| compound | space group | method | remark | result |
|---|---|---|---|---|
| strontium lead selenide (SrPb₅Se₆) | C2/m | r2SCAN | - | unit cell volume (Z = 2) 714.7 Å³ |
| Pb₃GeS₄ | P1̄ | r2SCAN | - | unit cell volume 412.5 Å³; number of formula units Z 2; volume per atom 25.78 Å³ |
| tantalum germanide (Ta₂Ge) | I4/mcm | r2SCAN | - | unit cell volume (Z = 4) 200.8 Å³; volume per atom 16.73 Å³ |
| calcium indium nitride (CaIn₂N₂) | R3̄m | r2SCAN | - | unit cell volume (hexagonal axes) 236.2 Å³; number of formula units Z 3 |
| AlCu | Pm-3m | PET-OMAD-S (machine-learned potential) | - | unit cell volume (2 atoms) 25.81 Å³ |
| M-YTaO4 | C2/c | PBE | - | unit cell volume (24 atoms) 301.2 Å³ |
| sodium lanthanum tin oxide (NaLaSn₂O₆) | R3 | r2SCAN | doubtful | unit cell volume (hexagonal axes, Z = 3) 384.6 Å³; volume per atom 12.82 Å³ |
| intermetallic WIr₂Co | Amm2 | HSE12s | doubtful | unit cell volume 224.3 Å³; number of atoms in the cell 16 |
| francium osmium fluoride (FrOsF₆) | R3̄m | r2SCAN | - | unit cell volume (hexagonal axes) 471.4 Å³; number of formula units Z 3 |
| K₂V₂As₂O | I4/mmm | r2SCAN | - | unit cell volume 286.2 Å³; number of atoms in the cell 14; volume per atom 20.44 Å³ |
| Zr₅AlSi₂N | Cmcm | r2SCAN | - | unit cell volume 628.6 Å³; number of atoms in the cell 36 |
| KO₄I | I4₁/a | SevenNet-0 (machine-learned potential) | - | unit cell volume (Z = 4) 448.3 Å³; volume per atom 18.68 Å³ |
| calcium scandium hydride (CaSc₂H₇) | I4/mmm | r2SCAN | - | unit cell volume (Z = 2) 181.0 Å³ |
| strontium aluminum hafnium oxide (SrAl₂HfO₆) | I4̄2m | r2SCAN | - | unit cell volume (Z = 2) 202.1 Å³ |
| intermetallic Hf₂ZnAl | Pmmm | PBEsol | - | unit cell volume (4 atoms) 71.17 Å³ |
| CsNi(CN)2Cl | I4/mmm | r2SCAN | - | unit cell volume (28 atoms) 557.5 Å³ |
| gold mercury iodide (AuHg₂I) | P6/mmm | r2SCAN | - | unit cell volume 126.4 Å³; number of atoms in the cell 4 |
| intermetallic MnFePd₃Ni₃ | P4mm | r2SCAN | - | unit cell volume 103.1 Å³; number of formula units Z 1 |
| CdS | P-6m2 | r²SCAN+D3(BJ) | - | unit cell volume (Z = 1) 41.18 Å³ |
| tin phosphide (Sn₃P₄) | P6₃/m | PET-MAD-S 1.6 (machine-learned potential) | - | unit cell volume (Z = 2) 415.2 Å³; volume per atom 29.65 Å³ |
| ordered HfVSi₀.₅Ge₀.₅ | Cmcm | PBEsol | - | unit cell volume 379.9 Å³; number of atoms in the cell 24 |
| Al2PAs | P4/mmm | PBEsol | - | unit cell volume (4 atoms) 68.14 Å³ |
| platinum beryllium silicide (PtBeSi) | C222₁ | r2SCAN | - | unit cell volume (12 atoms) 160.7 Å³ |
| BiBa3N | P63/mmc | PBEsol | - | unit cell volume 326.7 Å³; number of formula units Z 2; volume per atom 32.67 Å³ |